Calculated properties

crystal; space group; functional; current-weighted average electron MFP ⟨ℓ⟩ at 300 K [nm]; current spin polarization (majority spin positive) [%]
tetragonal ScFe4Al8; I4/mmm, #139; PBEsol; 10; 30